{"compound": "Bi1 Ca1 Cu1", "space_group": "P6_3/mmc", "method": "r²SCAN+rVV10", "calculated band gap including spin-orbit coupling [eV]": 0.00}
{"compound": "NaLiAl2TiSi3O12", "space_group": "P21", "method": "DFT-HSE06", "calculated smallest direct band-gap energy Eg,dir [eV]": 5.70}
{"compound": "amorphous Si77Y23 oxide", "method": "r²SCAN with HSE06's shift", "remark": "a learned potential made the glass", "calculated optical band gap Eg from the Tauc plot [eV]": 6.649, "refractive index n at λ = 633 nm": 1.594}
{"compound": "Ga1 Pd6 W1", "space_group": "P4/mmm", "method": "DFT-r2SCAN", "formation energy [eV/atom]": -0.23}
{"compound": "Mg2SnHg2Te5", "space_group": "R3m", "method": "DFT-HSE06", "calculated VBM–CBM gap [eV]": 0.00}
{"compound": "Ca1 Cd1 Sn1", "space_group": "P6_3mc", "method": "DFT-HSE06", "remark": "without LO-TO splitting", "maximum zone-center phonon frequency (no LO-TO splitting) [1/cm]": 203}
{"compound": "Ba2 Ru1 Se6 Sr1", "space_group": "R-3", "method": "SCAN+rVV10", "density of states within about 0.2 eV of the Fermi energy [states/eV per atom]": 0.517, "degree of spin polarisation around EF [%]": -13.94, "maximum local spin moment [μ_B]": 1.578}
{"compound": "SnSe0.25Te0.75", "space_group": "Pnma", "system": "substitutionally disordered alloy", "method": "DFT-HSE06", "conduction band edge near k = (0, 0.3, 0.24) relative to the VBM [eV]": 0.98, "conduction band edge near k = (0, 0.32, 0) relative to the VBM [eV]": 0.99, "conduction band edge near k = (0, 0.22, 0) relative to the VBM [eV]": 1.06}
{"compound": "Ca1 Cl6 Cr1 Pb1", "space_group": "Cc", "method": "r²SCAN+U+rVV10", "magnetic moment at the Cr site [μ_B]": 3.45}
{"compound": "In9 Mg11 Pt4", "space_group": "Cmmm", "method": "DFT-r2SCAN", "closest Mg–Pt contact distance [Å]": 2.68, "closest Pt–In contact distance [Å]": 2.86, "closest Mg–In contact distance [Å]": 2.98}
{"compound": "Ag2 Au8 Ga1", "space_group": "C2/m", "method": "DFT-r2SCAN", "plasma frequency [eV]": 6.52, "RMS Fermi velocity [×10⁵ m/s]": 10.2, "figure of merit ρ0λ [×10⁻¹⁶ Ω m²]": 12.4, "lowest free-carrier plasma energy [eV]": 6.23, "largest intraband plasma frequency [eV]": 6.81, "resistivity × MFP along the best axis [×10⁻¹⁶ Ω m²]": 11.6}
{"compound": "Sn2Cd4SeTe5", "space_group": "P3m1", "method": "PET-MAD-S 1.6 (machine-learned potential)", "K0 [GPa]": 48}
{"compound": "O16 P4 Sb1 V3", "space_group": "Pm", "method": "r²SCAN+U", "average Bader charge of V [e]": 2.04, "average Bader charge of Sb [e]": 2.15, "average Bader charge of P [e]": 3.87, "average Bader charge of O [e]": -1.49}
{"compound": "CMn2", "space_group": "P-3m1", "method": "MS0", "volume [Å^3/atom]": 10.2}
{"compound": "CrTe5", "space_group": "P2/m", "method": "DFT-r2SCAN", "volume [Å^3/atom]": 30.2}
{"compound": "Ba4Zn3Ga", "space_group": "Pmm2", "method": "DFT-r2SCAN", "unscreened plasma energy of the conduction electrons [eV]": 2.41, "lowest of the three principal unscreened plasma energies [eV]": 1.21, "lowest plasmon energy [eV]": 8.39, "localised surface plasmon Q factor (−ε1/ε2) for 633 nm light": 0.21, "total solar absorptance of an opaque surface [%]": 46, "luminous transmittance of a 10 nm thick film [%]": 32}
{"compound": "Ag1 Cd2 Ga1 Se4", "space_group": "I-42m", "system": "Ag monovacancy", "method": "DFT-HSE06", "charge-state transition level (0/-) referenced to the VBM [eV]": 0.07, "charge-state transition level (0/-) under the CBM [eV]": 1.38}
{"compound": "2-manganese tetraphosphide", "space_group": "P-1", "system": "+2% (010) biaxial strain", "method": "DFT-r2SCAN", "E(ε) − E(0) [meV atom⁻¹]": 13.44, "mean in-plane stress σ∥ (positive = tensile) [GPa]": 7.076}
{"compound": "Na2BaNb2O7", "space_group": "Imm2", "method": "DFT-HSE06", "calculated VBM–CBM gap [eV]": 3.86}
{"compound": "Dy2NiSn6", "space_group": "Cmmm", "method": "DFT-r2SCAN", "color coordinate L*": 80, "a* (CIELAB colour)": 2, "b*": 3, "chroma C*": 4}
{"compound": "BaSrAg2Au2Sn2Se8", "space_group": "P2", "method": "DFT-HSE06", "volume [Å^3/atom]": 29.0}
{"compound": "K2MgGeSe4", "space_group": "I-42m", "method": "DFT-r2SCAN", "average ε∞": 4.681, "direction-averaged n(0)": 2.164, "refractive index difference ne − no": 0.163}
{"compound": "4H-silicon carbide", "system": "complex formed by a substitutional As impurity at the Si site and a substitutional Ti impurity at the Si site", "method": "DFT-HSE06", "charge-state transition level (+/0) referenced to the VBM [eV]": 2.48, "charge-state transition level (+/0) under the CBM [eV]": 0.66}
{"compound": "F6 Fe1 In1 V1", "space_group": "C2", "method": "r²SCAN+U", "max. atomic-sphere spin moment ms [μ_B]": 3.46}